[r2SCAN] NiRe2O6 (P42/mnm), (110) surface, slab: large: meta-GGA (r2SCAN) adsorption energy for *H = -0.58 eV